CdMgSb2 (space group No. 19) was studied in r2SCAN+rVV10, where its conventional cell volume equals 456.8 Å³ and its number of atoms in the cell equals 16.
Within r2SCAN+rVV10, HfAg2Cl6 (space group No. 162) is found to have a conventional cell volume of 225.6 Å³, a number of formula units Z of 1 and a volume per atom of 25.06 Å³.
KTi5Te10 (space group P-1) was studied in r2SCAN+rVV10, where its conventional cell volume equals 539.8 Å³ and its number of formula units Z equals 1.
KTi9SnSb10 (space group P6/mmm) was studied in r2SCAN+rVV10, where its conventional cell volume (21 atoms) equals 509.2 Å³.
Within LDA, TiGe (space group No. 216) is found to have a conventional cell volume of 184.3 Å³ and a number of formula units Z of 4.
Within PBEsol, Al2CaSi2 (space group No. 164) is found to have a conventional cell volume (5 atoms) of 103.5 Å³ and a volume per atom of 20.70 Å³.
SnCdMgS3 (space group No. 156) was studied in PBEsol, where its conventional cell volume equals 121.9 Å³ and its number of atoms in the cell equals 6.
Within r2SCAN, InLa2KO5 (space group No. 140) is found to have a conventional cell volume of 588.6 Å³ and a number of atoms in the cell of 36.
Within PBEsol, Sn2CuNi8Bi (space group No. 156) is found to have a conventional cell volume (12 atoms) of 155.2 Å³.
Within r2SCAN+rVV10, As3SbSe3Te3 (space group No. 6) is found to have a conventional cell volume of 274.2 Å³ and a number of formula units Z of 1.
Within PBEsol, Sb2RuAlO6 (space group C2/m) is found to have a conventional cell volume (Z = 2) of 232.9 Å³.
Within PBEsol, Pb2NaLiBr6 (space group No. 146) is found to have a conventional cell volume (hexagonal axes, 30 atoms) of 921.0 Å³.